When dilithium nickel tetrafluoride (Li<sub>2</sub>NiF<sub>4</sub>) (space group I4/mmm) (compare: mixture) is calculated with PBEsol against the same mixture, the PBEsol energy relative to the mixture of competing phases is 23 meV atom⁻¹.
We ran PBEsol+DMFT at 600 K with U = 7.2 eV on infinite-layer FeO<sub>2</sub>Sr (space group P4/mmm) (u: 7.2, double counting: following, kelvin: 600) and found that its magnetic-ion share of the DMFT DOS at the gap edge where that share is smaller (0 if gapless or if a wide band sets the gap) is 0.0 %.
We ran DFT (PBEsol) on BBr<sub>3</sub>Ca<sub>3</sub>N<sub>2</sub> (space group R32) ((0001) biaxial strain, ε = +1%) and found that its orientationally averaged effective hole mass (harmonic average) is 2.800 m₀, its total energy per atom referenced to zero strain is 0.613 meV atom⁻¹ and its average in-plane stress (tensile positive) is 0.466 GPa.
When BaCa<sub>2</sub>Lu<sub>2</sub>O<sub>6</sub> (space group Cmcm) (temperature: 2400) is calculated with PET-MAD, the average linear CTE (300–2400 K, MD with a universal MLIP) is 14.8 10⁻⁶/K and the thermal expansion anisotropy (max − min over the cell axes) from 300 K to 2400 K in MD with a universal interatomic potential is 3.4 10⁻⁶/K.
When Na2TaNbO6 (space group R-3) (-3% uniaxial strain along [0001], other dimensions held) is calculated with DFT-LDA (remark: doubtful), the electron effective mass is 0.49 m₀.
When NaO<sub>6</sub>SbTi<sub>2</sub> (space group R3) is calculated with r2SCAN, an upper bound, the polar well depth is 86.4 meV atom⁻¹ and the energy barrier for polarization reversal is 86.4 meV atom⁻¹.
When rock-salt SnAs (space group Fm-3m) is calculated with SevenNet-0 (machine-learned potential), the mean atomic volume is 24.7 Å³ per atom.
When lanthanum oxyselenide (La<sub>2</sub>O<sub>2</sub>Se) (space group P-3m1) (uniaxial strain ∥ [0001]: +1.5%) is calculated with DFT (PBEsol), the frequency of the lowest Γ-point optical mode (negative values denote imaginary frequencies) is 102.5 cm-1, the average lattice thermal conductivity at 300 K is 9.920 W/mK, the in-plane (⊥ c) lattice thermal conductivity at 300 K is 10.81 W/mK, the c-axis κ<sub>lat</sub> at 300 K is 8.145 W/mK and the mean κ<sub>lat</sub> of the monoisotopic crystal at T = 300 K is 10.15 W/mK.
When L12 MgAg3 (space group Pm-3m) is calculated with DFT (PBEsol), the logarithmically averaged phonon energy ħω_log is 13.0 meV and the product λ⟨ω²⟩ of EPC constant and mean square phonon frequency is 49 meV².
When AlGaN<sub>2</sub> (space group R-3m) (using the ScGaN<sub>2</sub> cell parameters) is calculated with DFT-LDA, the orientationally averaged effective hole mass (harmonic average) is 0.775 m₀.
We ran HSE06@PBE on BGaP<sub>2</sub> (space group R3m) and found that its calculated direct band gap is 2.091 eV.
We ran r2SCAN+rVV10 on Ca<sub>2</sub>I<sub>6</sub>InRb (space group P2<sub>1</sub>/m) and found that its density is 4.36 g/cm3, its formation energy with respect to competing phases is 12 meV atom⁻¹ and its cohesive energy (E<sub>coh</sub>) is 3.22 eV atom⁻¹.
We ran r2SCAN+D3(BJ) on NaH4N3C3O4 (space group P-1) (remark: doubtful: it includes the strain energy of another functional's geometry) and found that its formation energy from the elements is -0.92 eV atom⁻¹.
When ClGeI (space group P2<sub>1</sub>/m) is calculated with DFT (r2SCAN), the calculated minimum direct energy gap is 0.85 eV.
When Br<sub>2</sub>GeLa<sub>2</sub> (space group P-3m1) is calculated with hybrid DFT (HSE06), the calculated electronic band gap is 0.68 eV.
When O<sub>4</sub>SiSn (space group I-4) (uniaxial strain ∥ [001]: -3.6%) is calculated with DFT (r2SCAN), the total energy per atom referenced to zero strain is 1.792 meV atom⁻¹ and the uniaxial stress (+ tensile, − compressive) is -0.753 GPa.